Simulation summary

| formula | space group | system | functional | remark | maximum zone-center phonon frequency (no LO-TO splitting) [cm^-1] |
|---|---|---|---|---|---|
| Mo1 S2 Te2 Ti1 | P3m1, #156 | shear strain of +3% between the [11-20] and [0001] directions | r2SCAN+D3(BJ) | without LO-TO splitting | 402 |
| Ba4 Nb3 O10 | I4/mmm, #139 | - | r²SCAN | without LO-TO splitting | 546 |